With LMBJ, we obtain for ordered K<sub>0.5</sub>Na<sub>0.5</sub>AgSe in No. 164 a CBM effective mass of 0.19 m₀. Calculations on CaLaCuSe<sub>3</sub> in No. 62 with r2SCAN+rVV10 yield a CBM effective mass of 1.00 m₀.